Calculated properties

BiTeO3F (P21) was studied in r2SCAN+rVV10 (remark: without LO-TO splitting), where its highest zone-center phonon equals 759 cm⁻¹.
Within r2SCAN meta-GGA, K6TiTe4 (P63mc) (remark: the magnetic order is undecided) is found to have a magnetic moment of 0.18 μB per atom.
Within r2SCAN+rVV10, Cu2BaGeS4 (I222) is found to have a density of 4.32 g/cm³, an energy above competing phases of 46 meV/atom and a cohesive energy of 4.29 eV/atom. Experimentally, Cu2BaGeS4 (trigonal) has a density of 4.473 g/cm³ (calculated from X-ray cell).
Ba2MgB2O6 (R-3m) was studied in G0W0@r2SCAN (with r2SCAN's spin-orbit coupling added), where its calculated least direct gap by G0W0 with spin-orbit coupling equals 7.67 eV and its calculated excess of the least direct gap over the band gap by G0W0 with spin-orbit coupling equals 0.00 eV.
Within GFN1-xTB (tight binding), ordered In0.5Ga0.5N (R-3m) (ε_[0001] = +3%, uniaxial) is found to have an energy relative to the unstrained cell of 4.251 meV/atom and a uniaxial stress, positive in tension of 3.655 GPa.
Al2Pt2NiSr (Cmmm) (pair: Ni Pt) was studied in PET-OMATPES, in a cluster expansion on structures that the potential relaxed and DFT didn't, where its disordering temperature by a learned potential's cluster expansion equals 517 K, its temperature of full disorder by a learned potential's cluster expansion equals 527 K, its share of antisites at 1000 K by a learned potential's cluster expansion equals 66.7 % and its ordering energy by a learned potential's cluster expansion equals 20 meV per atom.
tetragonal PtS (12 GPa) was studied in DFT (PBEsol), where its change in volume equals -7.233 %.
CdS (P63/mmc) was studied in PET-OMat-S+D3(BJ) (machine-learned potential), where its energy relative to the wurtzite structure equals 101.1 meV/atom.
Na2NpO4 (Cmmm) was studied in r2SCAN meta-GGA, where its formation energy equals -2.63 eV per atom. As measured, Na2NpO4 (α, Pbam) has a formation enthalpy of -1763.8 kJ/mol, or -2.6115 eV/atom (298.15 K).
ZnLuSi (P-6m2) was studied in DFT (PBEsol), where its volume equals 17.9 Å³ per atom.
Rh5B2 (C2/m) was studied in r2SCAN meta-GGA, where its formation energy equals -0.23 eV per atom.
Within PET-MAD-S 1.6 (machine-learned potential), ordered Sn0.5Ge0.5O2 (I41md) (-1.5% isotropic strain within the (001) plane) is found to have an energy relative to the unstrained cell of 5.246 meV/atom and a mean in-plane stress, positive in tension of -5.378 GPa.